First-principles data

r²SCAN+rVV10 predicts that CsTi4W6In4 (#123) has a unit cell volume of 330.6 Å³ and a number of formula units Z of 1.